Simulation summary

## tetragonal AuCl (gold(I) chloride) (I41/amd)
r²SCAN shifted to the HSE06 gap with spin–orbit coupling results
calculated onset above band gap: 0.09 eV
onset of direct absorption at 10 per μm: 3.07 eV
direct absorption at 589 nm: 1.9 per μm
efficiency of an ideal solar cell 0.5 μm thick by direct absorption: 23.4 %

## monoclinic NiTi7N8 (P21/m)
r²SCAN results
remark: the magnetic order is undecided
net moment: 0.0 μB per atom

## triclinic C8H6CrO4 (P-1)
HSE06 results
calculated least direct gap: 4.14 eV
calculated band gap with spin-orbit coupling: 4.13 eV

## CaLaCrTiO6 (Pc)
r²SCAN+U results
rms displacement along one axis at 298 K (Ca): 0.084 Å
rms displacement along one axis at 298 K (La): 0.071 Å
rms displacement along one axis at 298 K (Cr): 0.053 Å
rms displacement along one axis at 298 K (Ti): 0.059 Å
rms displacement along one axis at 298 K (O): 0.078 Å